At the r²SCAN+U level, ScHfV2O6 [#1] shows an elastic tensor component C24 of 5.9 GPa, an elastic tensor component C25 of -3.5 GPa, an elastic tensor component C26 of -1.0 GPa, an elastic tensor component C34 of -5.4 GPa, an elastic tensor component C35 of -2.2 GPa and an elastic tensor component C36 of 0.2 GPa.